Simulation summary

Calculations on Hf₄NiAs [I422, no. 97] with r2SCAN meta-GGA yield an ε′(633 nm) of -1.0 and an imaginary permittivity ε″ at 633 nm of 17.

With r2SCAN meta-GGA, we obtain for LaScZn₄ [P6/mmm, no. 191] an ε′(633 nm) of -4.0 and an imaginary permittivity ε″ at 633 nm of 13.

With r2SCAN+rVV10, we obtain for Ba₂SrGeO [P4/mmm, no. 123] an ε′(633 nm) of 5.9 and an imaginary permittivity ε″ at 633 nm of 11.

With r2SCAN meta-GGA, we obtain for MoPd4Pt3 [Pmmn] an ε′(633 nm) of -23 and an imaginary permittivity ε″ at 633 nm of 40.

With r2SCAN meta-GGA, we obtain for DyZn [Pm-3m] an ε′(633 nm) of 2.8 and an imaginary permittivity ε″ at 633 nm of 20.

With r2SCAN meta-GGA, we obtain for Zr₂MoRh [Fm3̄m, no. 225] an ε′(633 nm) of -2.6 and an imaginary permittivity ε″ at 633 nm of 25.

Calculations on Ca₂Cu₃Al₂ [C2/m, no. 12] with r2SCAN meta-GGA yield an ε′(633 nm) of -7.1 and an imaginary permittivity ε″ at 633 nm of 11.

Calculations on CaZnBi2 [I4/mmm] with r2SCAN+rVV10 yield an ε′(633 nm) of 13 and an imaginary permittivity ε″ at 633 nm of 14.

With r2SCAN meta-GGA, we obtain for ZrPtSi₃ [P2/m, no. 10] an ε′(633 nm) of 5.9 and an imaginary permittivity ε″ at 633 nm of 21.

With r2SCAN meta-GGA, we obtain for Sc₄Ni₅Al [P4/mmm, no. 123] an ε′(633 nm) of -0.72 and an imaginary permittivity ε″ at 633 nm of 9.2.

Calculations on Ca₅Rh₂Zn₅ [C2/m, no. 12] with r2SCAN meta-GGA yield an ε′(633 nm) of -5.6 and an imaginary permittivity ε″ at 633 nm of 12.

Calculations on Ca₃Zn₄Sn₂ [C2/m, no. 12] with r2SCAN meta-GGA yield an ε′(633 nm) of -5.7 and an imaginary permittivity ε″ at 633 nm of 26.